Computed values

| compound | symmetry | case | theory | remark | result |
|---|---|---|---|---|---|
| Ag2Au | I4/mmm | ε_biax = +3% in the (001) plane, all other strains zero | r2SCAN meta-GGA | - | average DOS within approximately ±0.2 eV of the Fermi level 0.269 states/eV per atom; mean Fermi velocity ⟨vF⟩ 12.05 10⁵ m/s; ΔE vs. the undeformed cell 20.92 meV per atom; mean biaxial stress (tension positive) 5.878 GPa |
| Hf2RuRh | Fm-3m | (110) slab, 4.6 Å thick | r2SCAN meta-GGA | doubtful | average DOS within approximately ±0.2 eV of the Fermi level 0.611 states/eV per atom |
| SrIr2Zn | R-3m | - | r2SCAN+D3(BJ)-ATM | - | average DOS within approximately ±0.2 eV of the Fermi level 0.743 states/eV per atom; mean Fermi velocity ⟨vF⟩ 2.779 10⁵ m/s |
| Co3Ni5 | Pmm2 | - | optB88-vdW | - | average DOS within approximately ±0.2 eV of the Fermi level 1.286 states/eV per atom; spin polarisation of the electronic states near the Fermi level -75.04 %; largest single-site spin moment (m_max) 1.660 μ_B |
| UCu2Ge2 | I4/mmm | (100) slab, 4.0 Å thick | HSE06 hybrid DFT | - | average DOS within approximately ±0.2 eV of the Fermi level 0.340 states/eV per atom; spin polarisation of the electronic states near the Fermi level 9.58 %; largest single-site spin moment (m_max) 2.637 μ_B |
| MnB2 (manganese diboride) | P6/mmm | - | GGA-PBEsol | not the ground state | average DOS within approximately ±0.2 eV of the Fermi level 0.318 states/eV per atom; mean Fermi velocity ⟨vF⟩ 4.913 10⁵ m/s; spin polarisation of the electronic states near the Fermi level -2.62 %; G_VRH 185.3 GPa; E_Hill 456.3 GPa; elastic stiffness coefficient c11 641.3 GPa |
| Mg5Zr4 | I4/mmm | (110) biaxial strain, ε = +2% | AM05 | - | average DOS within approximately ±0.2 eV of the Fermi level 0.723 states/eV per atom |
| MoTiSe2Te2 | P3m1 | pressure: 1.5 GPa | HSE06 hybrid DFT | - | average DOS within approximately ±0.2 eV of the Fermi level 0.224 states/eV per atom |
| HfTa4C4P | I4/mmm | - | GGA-PBEsol | - | average DOS within approximately ±0.2 eV of the Fermi level 0.332 states/eV per atom |
| Mn6Co5Pt | Immm | (001) slab, 6.1 Å thick | r2SCAN meta-GGA | - | average DOS within approximately ±0.2 eV of the Fermi level 0.537 states/eV per atom; spin polarisation of the electronic states near the Fermi level -24.13 %; largest single-site spin moment (m_max) 3.850 μ_B |
| HfTi3C3Si | R3m | - | HSE06 hybrid DFT | - | average DOS within approximately ±0.2 eV of the Fermi level 0.239 states/eV per atom |
| Co2Pd2Ni5 | C2/m | (100) slab, 5.1 Å thick | HSE06 hybrid DFT | - | average DOS within approximately ±0.2 eV of the Fermi level 0.235 states/eV per atom; spin polarisation of the electronic states near the Fermi level -5.75 %; largest single-site spin moment (m_max) 2.484 μ_B |